Simulation summary

* NiCoMnF6 (P42nm), at 300 K: r²SCAN+U cubic forces at classical thermal displacements percent of harmonic 23, four phonon percent of heat carrying phonons scattering 11, tunnelling percent of conductivity 9
* P4/mbm Mo3B2(100) on F-43m BeTe(110): r²SCAN+rVV10 with HSE06 band edges (remark: this method failed a lab check: a barrier's change between two metals on one substrate) electron barrier 1.60 eV, hole barrier 0.786 eV
* Rh3Ir intermetallic (Pm-3m), +1.5% axial strain in the [001] direction: PET-OMat-S (machine-learned potential) lowest optical phonon at the zone centre (negative if imaginary) 138.2 cm⁻¹
* Nb3Cu2AuZn6 (Cmmm): PBEsol+DMFT largest lasting moment of a d shell in the paramagnet 0.118 μB, largest instantaneous moment of a d shell 1.762 μB, mass enhancement of the quasiparticles 1.091